First-principles data

Zn₂La₃Ge (P3̄m1) was studied in DFT (r2SCAN), where its size of the Ge NMR quadrupolar coupling CQ equals 4.55 MHz and its max. NQR freq. (Ge) equals 0.759 MHz.
C10H8N2S2 (P21/c) was studied in r²SCAN+rVV10, where its size of the S NMR quadrupolar coupling CQ equals 27.5 MHz and its max. NQR freq. (S) equals 15.1 MHz.
Within DFT (r2SCAN), TiHfRbN₃ (Cmcm) is found to have a size of the Hf NMR quadrupolar coupling CQ of 886 MHz, a max. NQR freq. (Hf) of 189 MHz, an electric field gradient Vzz at Ti of 0.32 ×10²¹ V/m², an asymmetry parameter of the electric field gradient at Ti of 0.80, a size of the Ti NMR quadrupolar coupling CQ of 1.90 MHz and a max. NQR freq. (Ti) of 0.379 MHz.
AlZn₂Pd (P4/mmm) was studied in DFT (r2SCAN), where its size of the Zn NMR quadrupolar coupling CQ equals 2.75 MHz, its max. NQR freq. (Zn) equals 0.771 MHz, its electric field gradient Vzz at Al equals 0.70 ×10²¹ V/m², its asymmetry parameter of the electric field gradient at Al equals 0.00, its size of the Al NMR quadrupolar coupling CQ equals 2.48 MHz and its max. NQR freq. (Al) equals 0.743 MHz.
PuCa₂NaF₈ (I4/mmm) was studied in r²SCAN+U, where its size of the Ca NMR quadrupolar coupling CQ equals 0.302 MHz, its max. NQR freq. (Ca) equals 0.064 MHz, its electric field gradient Vzz at F equals 1.57 ×10²¹ V/m² and its asymmetry parameter of the electric field gradient at F equals 0.92.
Sr2Ni2In (Cmmm) was studied in DFT (r2SCAN), where its size of the Ni NMR quadrupolar coupling CQ equals 4.42 MHz, its max. NQR freq. (Ni) equals 2.37 MHz, its electric field gradient Vzz at In equals -10.2 ×10²¹ V/m², its asymmetry parameter of the electric field gradient at In equals 0.44, its size of the In NMR quadrupolar coupling CQ equals 191 MHz and its max. NQR freq. (In) equals 31.3 MHz.
Within r²SCAN+rVV10, PdPtBi6 (R-3) is found to have a size of the Bi NMR quadrupolar coupling CQ of 217 MHz and a max. NQR freq. (Bi) of 35.5 MHz.
Within DFT (r2SCAN), ScY₂Ca (R3m) is found to have a size of the Sc NMR quadrupolar coupling CQ of 2.76 MHz and a max. NQR freq. (Sc) of 0.591 MHz.
ScMnAc₂S₆ (P2₁/c) was studied in DFT (r2SCAN), where its size of the Sc NMR quadrupolar coupling CQ equals 21.5 MHz, its max. NQR freq. (Sc) equals 4.25 MHz, its electric field gradient Vzz at Ac equals 10.7 ×10²¹ V/m² and its asymmetry parameter of the electric field gradient at Ac equals 0.77.
Within DFT (r2SCAN), HfLa₂SrO₆ (R3) is found to have a size of the Hf NMR quadrupolar coupling CQ of 548 MHz and a max. NQR freq. (Hf) of 117 MHz.
AgHf₂ScN (P4/mmm) was studied in DFT (r2SCAN), where its size of the Hf NMR quadrupolar coupling CQ equals 2861 MHz, its max. NQR freq. (Hf) equals 608 MHz, its electric field gradient Vzz at Ag equals -0.64 ×10²¹ V/m², its asymmetry parameter of the electric field gradient at Ag equals 0.00, its electric field gradient Vzz at N equals 0.36 ×10²¹ V/m² and its asymmetry parameter of the electric field gradient at N equals 0.00.
ZnCu₄Mn (P4/mmm) was studied in DFT (r2SCAN), where its size of the Zn NMR quadrupolar coupling CQ equals 2.74 MHz and its max. NQR freq. (Zn) equals 0.821 MHz.